Simulation summary

Q: What does r2SCAN+rVV10 give for galena (lead sulfide) (space group Fm-3m, cubic)?
A: The longitudinal acoustic velocity (polycrystalline average) is 3.721 km s⁻¹, the transverse acoustic velocity vT in polycrystalline form is 2.091 km s⁻¹ and the elastic-constant Debye temperature TD is 233.1 K.
Experimentally, it has a longitudinal speed of sound of 3460 m/s (NaCl type), a transverse speed of sound of 1910 m/s (NaCl type) and a Debye temperature of 227 K (200 K, calorimetric).

Task: estimate the DFT (r2SCAN) result for AgLiNaSb (space group P63mc, hexagonal).
Answer: density ρ 4.898 g/cm3, mean nearest-neighbor separation 2.864 Å, unit cell dimension a 4.807 Å, lattice constant c 8.796 Å, average distance between Na and its 11 nearest neighbours 3.174 Å and average distance between Ag and its 11 nearest neighbours 3.044 Å

Q: What does the study of doping limits (r2SCAN, against HSE06's band edges) give for zinc metavanadate (space group Pbcn, orthorhombic)?
A: The n-type Fermi-level pinning position below the conduction band edge is 0.487 eV and the p-type pinning level E_pin − E_VBM is 1.92 eV.

Task: estimate the DFT (r2SCAN) result for AgAl2La2 (space group C2/m, monoclinic).
Answer: real dielectric function ε1(633 nm) -3.9 and Im(ε) at 633 nm 21